Computed values

According to r²SCAN, KOsO4 (space group I41/a) has an energy above hull of 0.0 meV/atom, a cohesive energy of 4.79 eV/atom, a density of 4.78 g/cm³ and a formation energy with spin-orbit coupling of -1.403 eV/atom.